* Ta5Nb3N12 (space group No. 6): DFT (r2SCAN) unit cell volume 200.3 Å³, number of formula units Z 1
* AuSn3 (space group No. 221): DFT (PBEsol) unit cell volume (4 atoms) 94.61 Å³
* Janus SnSSe (space group P3m1): PBE+D3(BJ) unit cell volume 72.09 Å³, number of atoms in the cell 3
* CdI2-type MgI2 (space group P-3m1): LAK unit cell volume (Z = 1) 108.3 Å³
* niobium pentachloride (space group No. 194): rev-vdW-DF2 (remark: doubtful: two programs disagree under rev-vdW-DF2) unit cell volume (12 atoms) 377.4 Å³
* KTb2CuTe4 (space group No. 63): DFT (r2SCAN) unit cell volume (32 atoms) 1010 Å³
* C18H10Cl2O2S2 (space group P-1): MACE-MPA-0+D3(BJ) (machine-learned potential) unit cell volume (34 atoms) 400.4 Å³
* Tb4CoZn4Ge6 (space group No. 36): DFT (PBE) unit cell volume (60 atoms) 1213 Å³
* LaNiO3 (space group No. 74): DFT (r2SCAN) unit cell volume (Z = 4) 222.4 Å³
* Ru8Ge (space group No. 139): DFT (PBEsol) unit cell volume (18 atoms) 243.4 Å³, volume per atom 13.52 Å³
* KAuCl2 (space group C2/m): DFT (PBEsol) unit cell volume 301.0 Å³, number of formula units Z 2, volume per atom 37.63 Å³
* Pd15In4Bi (space group P4/mmm): DFT (r2SCAN) unit cell volume 324.4 Å³, number of atoms in the cell 20
* Sc3ZnC (space group No. 167): DFT (r2SCAN) unit cell volume (hexagonal axes, Z = 6) 537.0 Å³
* SnSi5C2Ge4 (space group Cm): DFT (r2SCAN) unit cell volume 435.9 Å³, number of atoms in the cell 24
* Cs2Ag2SeTe (space group No. 187): DFT (r2SCAN) unit cell volume 211.4 Å³, number of formula units Z 1
* Hf2Co4MgZn (space group Amm2): hybrid DFT (HSE06) unit cell volume 219.7 Å³, number of atoms in the cell 16
* KAgCO3 (space group Ibca): DFT (r2SCAN) unit cell volume (48 atoms) 688.3 Å³
* Ti2Si2CrC5 (space group P3m1): DFT (r2SCAN) unit cell volume (Z = 1) 116.8 Å³
* CoPt2Si6 (space group I4/mmm): DFT (PBE) unit cell volume (18 atoms) 271.0 Å³
* Ti5Re3Ru (space group No. 107): DFT (r2SCAN) unit cell volume 273.2 Å³, number of formula units Z 2, volume per atom 15.18 Å³
* Cs6H2ClF3 (space group No. 8): DFT (PBEsol) unit cell volume (24 atoms) 718.9 Å³
* cadmium diarsenide (space group No. 33): DFT (r2SCAN) unit cell volume 329.4 Å³, number of atoms in the cell 12, volume per atom 27.45 Å³
* NaAlS2 (space group No. 166): DFT (r2SCAN) unit cell volume (hexagonal axes) 257.3 Å³, number of atoms in the cell 12
* boron phosphide (space group No. 187): optB86b-vdW unit cell volume 64.00 Å³, number of atoms in the cell 4, volume per atom 16.00 Å³
* Hf2TiC3 (space group No. 164): DFT (r2SCAN) unit cell volume (Z = 1) 70.38 Å³
* Nb4Au3 (space group No. 191): PET-OMat-S (machine-learned potential) unit cell volume (Z = 1) 127.3 Å³
* Pt16BiSb (space group No. 12): GFN1-xTB (tight binding) unit cell volume 611.8 Å³, number of atoms in the cell 36
* YRhBi (space group No. 62): DFT (r2SCAN) unit cell volume (Z = 4) 269.0 Å³
* ScGeSbTe4 (space group R3m): DFT (LDA) unit cell volume (hexagonal axes, 21 atoms) 598.4 Å³
* Rh14Pt11Sn3 (space group No. 12): DFT (r2SCAN) unit cell volume 838.3 Å³, number of formula units Z 2
* Li2ZnSnSe4 (space group Pc): r2SCAN0 unit cell volume 393.9 Å³, number of atoms in the cell 16
* SnHgS2 (space group No. 99): rev-vdW-DF2 unit cell volume 98.65 Å³, number of atoms in the cell 4